Crystal; Symmetry; Theory; SOC-induced valence-band spin splitting [meV]; Spin-splitting coefficient α_VB [eV Å]; SOC-induced conduction-band spin splitting [meV]; Conduction band spin splitting parameter α_c [eV Å]
BaLaAuTeS2; No. 63; r2SCAN + spin-orbit coupling; 0.00; 0.00; 0.00; 0.00
Cs2RbLaF6; P21/c; r2SCAN + spin-orbit coupling; 0.00; 0.00; 0.00; 0.00